{"compound": "wurtzite GeSi", "space_group": "P63mc, No. 186", "method": "rev-vdW-DF2", "unit cell volume [Å³]": 88.25, "number of formula units Z": 2, "volume per atom [Å³]": 22.06}
{"compound": "Ba4SnTe5", "space_group": "Imm2, No. 44", "method": "r²SCAN", "unit cell volume (20 atoms) [Å³]": 850.0}
{"compound": "Br6MnTl4", "space_group": "Im-3m, No. 229", "method": "r2SCAN+U+rVV10", "unit cell volume [Å³]": 796.8, "number of atoms in the cell": 22, "volume per atom [Å³]": 36.22}
{"compound": "Ag5UCl12", "space_group": "P-1", "method": "r2SCAN+rVV10", "unit cell volume (18 atoms) [Å³]": 446.9, "volume per atom [Å³]": 24.83}
{"compound": "Sr3Zn9Al2", "space_group": "Immm", "method": "r²SCAN", "unit cell volume (Z = 2) [Å³]": 563.9}
{"compound": "Zr2SiPTe2", "space_group": "P-4m2", "method": "r2SCAN+D3(BJ)", "unit cell volume [Å³]": 134.5, "number of formula units Z": 1}
{"compound": "GaIrRhV", "space_group": "I-4m2, No. 119", "method": "r²SCAN", "unit cell volume [Å³]": 109.6, "number of atoms in the cell": 8}
{"compound": "FHg", "space_group": "P63mc, No. 186", "method": "r2SCAN+D3(BJ)", "unit cell volume [Å³]": 68.55, "number of atoms in the cell": 4, "volume per atom [Å³]": 17.14}
{"compound": "HfIr3Y2", "space_group": "P4/mmm, No. 123", "method": "LDA", "unit cell volume (6 atoms) [Å³]": 108.9}
{"compound": "Ba2BiCu4Sn3", "space_group": "P-4m2, No. 115", "method": "PET-OMat-S (machine-learned potential)", "unit cell volume [Å³]": 246.4, "number of formula units Z": 1}
{"compound": "CrMn2", "space_group": "Fmmm, No. 69", "method": "PBEsol", "unit cell volume (12 atoms) [Å³]": 128.6}
{"compound": "BF4NO3S", "space_group": "P-1, No. 2", "method": "rev-vdW-DF2", "unit cell volume (Z = 2) [Å³]": 310.4}